{"formula": "F4 Li2 Ni1", "sg": "Imma, orthorhombic", "xc": "r2SCAN+U", "crystal density [g/cm3]": 3.49, "formation energy ΔEcp relative to the most competing phases [meV/atom]": 6, "expt.": "F4 Li2 Ni1 (inverse spinel, Fd-3m): density 3.44 g/cm³"}
{"formula": "Rb2MoF6", "sg": "I4/mmm", "xc": "r2SCAN+U", "crystal density [g/cm3]": 3.87, "formation energy ΔEcp relative to the most competing phases [meV/atom]": 29}